Simulation summary

DFT-PBEsol run on Mg₅Na (P6̄2m) (remark: doubtful) finished: mixing enthalpy (reference states: Na and Mg, both in space group P63/mmc) = 60.87 meV per atom